Computed values

1. LuSF (R-3m), at a temperature of 300 K: r²SCAN median mean free path of heat carriers 37 nm, median v<sub>g</sub> of heat-carrying phonons 2.2 km/s, median lifetime of heat-carrying phonons 13 ps
2. Bi3CoO7 (Ama2), at 300 K: r2SCAN+U median mean free path of heat carriers 25 nm, median v<sub>g</sub> of heat-carrying phonons 2.1 km/s, median lifetime of heat-carrying phonons 12 ps
3. molybdenum(III) oxide (R-3c), at a temperature of 600 K: r2SCAN+U median mean free path of heat carriers 41 nm, median v<sub>g</sub> of heat-carrying phonons 3.6 km/s, median lifetime of heat-carrying phonons 10 ps
4. chalcopyrite GaAs<sub>0.5</sub>P<sub>0.5</sub>, at a temperature of 600 K: r²SCAN median mean free path of heat carriers 200 nm, median v<sub>g</sub> of heat-carrying phonons 2.9 km/s, median lifetime of heat-carrying phonons 54 ps
5. Sc2S3 (Fddd), at 600 K: r²SCAN median mean free path of heat carriers 26 nm, median v<sub>g</sub> of heat-carrying phonons 3.3 km/s, median lifetime of heat-carrying phonons 5.8 ps
6. RhY<sub>6</sub>O<sub>12</sub> (R-3), at a temperature of 300 K: r²SCAN median mean free path of heat carriers 40 nm, median v<sub>g</sub> of heat-carrying phonons 3.4 km/s, median lifetime of heat-carrying phonons 9.1 ps
7. TaRhO<sub>4</sub> (I4<sub>1</sub>md), at a temperature of 600 K: r²SCAN median mean free path of heat carriers 34 nm, median v<sub>g</sub> of heat-carrying phonons 2.9 km/s, median lifetime of heat-carrying phonons 8.7 ps
8. long-period superstructure ε-SnCu<sub>3</sub>, at a temperature of 300 K: r²SCAN median mean free path of heat carriers 6.5 nm, median v<sub>g</sub> of heat-carrying phonons 1.9 km/s, median lifetime of heat-carrying phonons 3.3 ps
9. Ba<sub>3</sub>BAsS<sub>7</sub> (Pnma), at a temperature of 300 K: r2SCAN+rVV10 median mean free path of heat carriers 9.1 nm, median v<sub>g</sub> of heat-carrying phonons 1.8 km/s, median lifetime of heat-carrying phonons 4.6 ps
10. Zn<sub>2</sub>CdMgS<sub>4</sub> (I-42m), at a temperature of 300 K: r²SCAN median mean free path of heat carriers 210 nm, median v<sub>g</sub> of heat-carrying phonons 2.5 km/s, median lifetime of heat-carrying phonons 76 ps
11. CrZn<sub>3</sub>N<sub>4</sub> (Pmn2<sub>1</sub>), at a temperature of 300 K: r²SCAN median mean free path of heat carriers 350 nm, median v<sub>g</sub> of heat-carrying phonons 3.2 km/s, median lifetime of heat-carrying phonons 69 ps
12. TiRuIrAl (F-43m), at 600 K: r²SCAN median mean free path of heat carriers 30 nm, median v<sub>g</sub> of heat-carrying phonons 3.1 km/s, median lifetime of heat-carrying phonons 10 ps
13. WMoSe4 (P-6m2), at 600 K: r2SCAN+rVV10 median mean free path of heat carriers 62 nm, median v<sub>g</sub> of heat-carrying phonons 2.7 km/s, median lifetime of heat-carrying phonons 19 ps
14. Mg<sub>5</sub>CaSe<sub>6</sub> (C2/m), at a temperature of 300 K: r²SCAN median mean free path of heat carriers 20 nm, median v<sub>g</sub> of heat-carrying phonons 2.8 km/s, median lifetime of heat-carrying phonons 6.8 ps
15. Ag<sub>3</sub>K<sub>3</sub>As<sub>2</sub> (R-3m), at a temperature of 300 K: r2SCAN+rVV10 median mean free path of heat carriers 10 nm, median v<sub>g</sub> of heat-carrying phonons 1.7 km/s, median lifetime of heat-carrying phonons 5.5 ps
16. InRbS<sub>2</sub> (I4/mcm), at a temperature of 300 K: r2SCAN+rVV10 median mean free path of heat carriers 23 nm, median v<sub>g</sub> of heat-carrying phonons 2.1 km/s, median lifetime of heat-carrying phonons 12 ps
17. SnMgCu<sub>2</sub>Te<sub>4</sub> (I-4), at a temperature of 300 K: r2SCAN+rVV10 median mean free path of heat carriers 140 nm, median v<sub>g</sub> of heat-carrying phonons 1.8 km/s, median lifetime of heat-carrying phonons 76 ps
18. PtZnMgO<sub>4</sub> (Imma), at a temperature of 300 K: r²SCAN median mean free path of heat carriers 200 nm, median v<sub>g</sub> of heat-carrying phonons 3.1 km/s, median lifetime of heat-carrying phonons 54 ps
19. Al<sub>3</sub>LiCs<sub>2</sub>F<sub>12</sub> (R-3m), at a temperature of 300 K: r²SCAN median mean free path of heat carriers 2.6 nm, median v<sub>g</sub> of heat-carrying phonons 2.4 km/s, median lifetime of heat-carrying phonons 1.1 ps
20. Zr2N2S (P-3m1), at 300 K: r²SCAN median mean free path of heat carriers 28 nm, median v<sub>g</sub> of heat-carrying phonons 3.3 km/s, median lifetime of heat-carrying phonons 9.0 ps
21. Y<sub>3</sub>NS<sub>3</sub> (Pnma), at a temperature of 600 K: r²SCAN median mean free path of heat carriers 9.4 nm, median v<sub>g</sub> of heat-carrying phonons 2.5 km/s, median lifetime of heat-carrying phonons 3.4 ps
22. GeSiS3 (P21/c), at 300 K: r2SCAN+rVV10 median mean free path of heat carriers 35 nm, median v<sub>g</sub> of heat-carrying phonons 2.1 km/s, median lifetime of heat-carrying phonons 14 ps
23. α-WLa<sub>2</sub>O<sub>6</sub>, at a temperature of 300 K: r²SCAN median mean free path of heat carriers 23 nm, median v<sub>g</sub> of heat-carrying phonons 2.0 km/s, median lifetime of heat-carrying phonons 10 ps
24. NiHf2S4 (Cm), at 300 K: r²SCAN median mean free path of heat carriers 110 nm, median v<sub>g</sub> of heat-carrying phonons 2.5 km/s, median lifetime of heat-carrying phonons 35 ps
25. SbO<sub>5</sub>As (C2/c), at a temperature of 600 K: r²SCAN median mean free path of heat carriers 20 nm, median v<sub>g</sub> of heat-carrying phonons 3.1 km/s, median lifetime of heat-carrying phonons 5.8 ps